Crystal, Symmetry, Case, Theory, Remark, Result
Co4MnSe8, "F-43m, No. 216", T = 600 K, r²SCAN, "metallic, and in good metals electrons carry most of the heat; the lattice part leaves out scattering by electrons, so may be too high", κ_L 4.0 W m-1 K-1; lattice contribution to thermal conductivity in the isotopically pure limit 4.1 W m-1 K-1; lattice thermal conductivity of a polycrystal with 100 nm grains 2.6 W m-1 K-1; lattice contribution to the thermal diffusivity 1.9 mm²/s; isochoric heat capacity per unit volume 2.10 MJ/(m³ K); mode-heat-capacity-weighted average anharmonic linewidth as a percentage of frequency 1.9
RhOF, "Pmmn, No. 59", T = 600 K, r2SCAN+rVV10, -, "phonon thermal conductivity along the a axis 53 W m-1 K-1; lattice thermal conductivity κ_l in the b direction 20 W m-1 K-1; κ_L,c 2.7 W m-1 K-1"
K2BiScTe4, "P2/m, No. 10", T = 300 K, r2SCAN+rVV10, -, κ_L 1.9 W m-1 K-1; lattice contribution to thermal conductivity in the isotopically pure limit 1.9 W m-1 K-1; lattice thermal conductivity of a polycrystal with 100 nm grains 1.5 W m-1 K-1; lattice contribution to the thermal diffusivity 1.6 mm²/s; isochoric heat capacity per unit volume 1.18 MJ/(m³ K); mode-heat-capacity-weighted average anharmonic linewidth as a percentage of frequency 2.3
AsPO5, "P212121, No. 19", T = 600 K, r²SCAN, -, "phonon thermal conductivity along the a axis 7.0 W m-1 K-1; lattice thermal conductivity κ_l in the b direction 2.6 W m-1 K-1; κ_L,c 3.7 W m-1 K-1"
Mg3CdO4, Pmmm, at 600 K, r²SCAN, -, κ_L 4.1 W m-1 K-1; lattice contribution to thermal conductivity in the isotopically pure limit 4.1 W m-1 K-1; lattice thermal conductivity of a polycrystal with 100 nm grains 3.2 W m-1 K-1; lattice contribution to the thermal diffusivity 1.1 mm²/s; isochoric heat capacity per unit volume 3.75 MJ/(m³ K); mode-heat-capacity-weighted average anharmonic linewidth as a percentage of frequency 7.3
La2OSe2, Pnma, at 600 K, r2SCAN+rVV10, -, κ_L 1.2 W m-1 K-1; lattice contribution to thermal conductivity in the isotopically pure limit 1.2 W m-1 K-1; lattice thermal conductivity of a polycrystal with 100 nm grains 1.0 W m-1 K-1; lattice contribution to the thermal diffusivity 0.75 mm²/s; isochoric heat capacity per unit volume 1.62 MJ/(m³ K); mode-heat-capacity-weighted average anharmonic linewidth as a percentage of frequency 4.3
epsilon-vanadyl phosphate, "Cc, No. 9", T = 300 K, r²SCAN, -, "phonon thermal conductivity along the a axis 8.1 W m-1 K-1; lattice thermal conductivity κ_l in the b direction 3.5 W m-1 K-1; κ_L,c 7.1 W m-1 K-1"
Ca3CuIrO6, C2/c, at 300 K, r²SCAN, -, "phonon thermal conductivity along the a axis 3.6 W m-1 K-1; lattice thermal conductivity κ_l in the b direction 2.1 W m-1 K-1; κ_L,c 3.6 W m-1 K-1"